First-principles data

At the r²SCAN level, Ni<sub>5</sub>Sr<sub>2</sub>Ge<sub>4</sub> (No. 12) shows a distance between the nearest nickel and germanium atoms of 2.28 angstrom, a Ni–Ni nearest-neighbor distance of 2.42 angstrom and a distance between the nearest strontium and germanium atoms of 3.19 angstrom.